{"compound": "SnV3N3", "space_group": "R-3c", "method": "r2SCAN", "formation energy [eV per atom]": -0.61}
{"compound": "W9O25Cl4", "space_group": "Amm2", "method": "r2SCAN", "net magnetic moment [μB per atom]": 0.00}